{"compound": "tetragonal Bi2OS2 (001)/hexagonal MoS2 (0001) interface", "method": "r2SCAN+rVV10 with HSE06 band edges", "valence-band edge of Bi2OS2 above that of MoS2 [eV]": 0.123, "conduction-band edge of Bi2OS2 above that of MoS2 [eV]": -0.384}
{"compound": "tetragonal CdSnP2 (101)/SiC (110) [F-43m] interface", "method": "r2SCAN+rVV10 with HSE06 band edges", "valence-band edge of CdSnP2 above that of SiC [eV]": 1.35, "conduction-band edge of CdSnP2 above that of SiC [eV]": 0.33}
{"compound": "cubic CaS (100)/orthorhombic YCuS2 (100) interface", "method": "r2SCAN+rVV10 with HSE06 band edges", "valence-band edge of CaS above that of YCuS2 [eV]": -0.747, "conduction-band edge of CaS above that of YCuS2 [eV]": -0.00323}
{"compound": "cubic BaF2 (110)/trigonal TiS2 (0001) interface, fit 2", "method": "r2SCAN+rVV10 with HSE06 band edges", "valence-band edge of BaF2 above that of TiS2 [eV]": -2.32, "conduction-band edge of BaF2 above that of TiS2 [eV]": 5.90}
{"compound": "cubic Na2S (110)/cubic InSb (110) interface", "method": "r2SCAN+rVV10 with HSE06 band edges", "valence-band edge of Na2S above that of InSb [eV]": -2.56, "conduction-band edge of Na2S above that of InSb [eV]": 0.940}
{"compound": "R-3m NaRhO2(0001) on Pbcm TlF(001)", "method": "r2SCAN+rVV10 with HSE06 band edges", "valence-band edge of NaRhO2 above that of TlF [eV]": 1.35, "conduction-band edge of NaRhO2 above that of TlF [eV]": 1.10}
{"compound": "orthorhombic RuP2 (010)/hexagonal BaTiSi3O9 (11-20) interface", "method": "r2SCAN+rVV10 with HSE06 band edges", "valence-band edge of RuP2 above that of BaTiSi3O9 [eV]": 2.93, "conduction-band edge of RuP2 above that of BaTiSi3O9 [eV]": -1.09}
{"compound": "cubic NaCl (100)/rhombohedral BaTiO3 (11-20) interface", "method": "r2SCAN+rVV10 with HSE06 band edges", "valence-band edge of NaCl above that of BaTiO3 [eV]": -0.565, "conduction-band edge of NaCl above that of BaTiO3 [eV]": 2.45}
{"compound": "4H SiC (11-20)/orthorhombic SrCaSn (100) interface", "method": "r2SCAN+rVV10 with HSE06 band edges", "valence-band edge of SiC above that of SrCaSn [eV]": -1.02, "conduction-band edge of SiC above that of SrCaSn [eV]": 1.51}
{"compound": "R3m BaTiO3(11-20) on P-4m2 AlInAs2(100) [zincblende (110)]", "method": "r2SCAN+rVV10 with HSE06 band edges", "valence-band edge of BaTiO3 above that of AlInAs2 [eV]": -3.94, "conduction-band edge of BaTiO3 above that of AlInAs2 [eV]": -1.67}
{"compound": "tetragonal BaTiO3 (100)/cubic SrZrO3 (100) interface", "method": "r2SCAN+rVV10 with HSE06 band edges", "valence-band edge of BaTiO3 above that of SrZrO3 [eV]": 0.0938, "conduction-band edge of BaTiO3 above that of SrZrO3 [eV]": -1.47}
{"compound": "cubic ZnS (110)/tetragonal Ba2ZrS4 (001) interface", "method": "r2SCAN+rVV10 with HSE06 band edges", "valence-band edge of ZnS above that of Ba2ZrS4 [eV]": -0.318, "conduction-band edge of ZnS above that of Ba2ZrS4 [eV]": 1.72}
{"compound": "cubic BP (110)/orthorhombic Zn2SnO4 (100) [spinel (110)] interface", "method": "r2SCAN+rVV10 with HSE06 band edges", "valence-band edge of BP above that of Zn2SnO4 [eV]": 1.86, "conduction-band edge of BP above that of Zn2SnO4 [eV]": 0.997}
{"compound": "monoclinic InTaO4 (010)/rhombohedral AlF3 (01-12) interface", "method": "r2SCAN+rVV10 with HSE06 band edges", "valence-band edge of InTaO4 above that of AlF3 [eV]": 5.64, "conduction-band edge of InTaO4 above that of AlF3 [eV]": 0.25}
{"compound": "Pmmn CrSBr(001) on P42/mnm MnF2(100)", "method": "r2SCAN+rVV10 with HSE06 band edges", "valence-band edge of CrSBr above that of MnF2 [eV]": 0.537, "conduction-band edge of CrSBr above that of MnF2 [eV]": -2.55}
{"compound": "cubic InAs (110)/tetragonal AgAlTe2 (110) interface, fit 2", "method": "r2SCAN+rVV10", "remark": "this method missed its lab check", "valence-band edge of InAs above that of AgAlTe2 [eV]": 0.13, "conduction-band edge of InAs above that of AgAlTe2 [eV]": -1.42}
{"compound": "rhombohedral NaYS2 (0001)/trigonal BaMg2As2 (0001) interface", "method": "r2SCAN+rVV10 with HSE06 band edges", "valence-band edge of NaYS2 above that of BaMg2As2 [eV]": -1.13, "conduction-band edge of NaYS2 above that of BaMg2As2 [eV]": 0.480}
{"compound": "cubic Si (100)/hexagonal SrP (10-10) interface", "method": "r2SCAN+rVV10 with HSE06 band edges", "valence-band edge of Si above that of SrP [eV]": -0.22, "conduction-band edge of Si above that of SrP [eV]": -0.24}
{"compound": "cubic KF (100)/cubic MgO (100) interface", "method": "r2SCAN+rVV10 with HSE06 band edges", "valence-band edge of KF above that of MgO [eV]": -2.85, "conduction-band edge of KF above that of MgO [eV]": -1.14}
{"compound": "Pnma SrCaSi(001) on R-3m KNdS2(10-11), fit 2", "method": "r2SCAN+rVV10 with HSE06 band edges", "remark": "4f levels left out", "valence-band edge of SrCaSi above that of KNdS2 [eV]": 2.44, "conduction-band edge of SrCaSi above that of KNdS2 [eV]": 0.213}
{"compound": "cubic LiF (100)/cubic MgS (100) interface", "method": "r2SCAN+rVV10 with HSE06 band edges", "valence-band edge of LiF above that of MgS [eV]": -4.20, "conduction-band edge of LiF above that of MgS [eV]": 3.81}
{"compound": "F-43m SiC(111)B on P63mc AlN(0001)A", "method": "r2SCAN+rVV10 with HSE06 band edges", "valence-band edge of SiC above that of AlN [eV]": 1.07, "conduction-band edge of SiC above that of AlN [eV]": -2.35, "lab value": "the interface of AlN with SiC (4H): conduction band offset = 1.7 eV (AlN's edge is the higher); the interface of SiC with AlN (wurtzite): valence band offset = 1.7 eV (in size, film, AlN grown on 6H-SiC, strained, extrapolated to zero thickness)"}
{"compound": "tetragonal SnO2 (100)/cubic ZnSe (110) interface", "method": "r2SCAN+rVV10 with HSE06 band edges", "valence-band edge of SnO2 above that of ZnSe [eV]": -2.29, "conduction-band edge of SnO2 above that of ZnSe [eV]": -1.78}
{"compound": "rhombohedral Ba2BiSbO6 (11-20)/cubic BaZrO3 (110) interface", "method": "r2SCAN+rVV10 with HSE06 band edges", "valence-band edge of Ba2BiSbO6 above that of BaZrO3 [eV]": 1.47, "conduction-band edge of Ba2BiSbO6 above that of BaZrO3 [eV]": -0.511}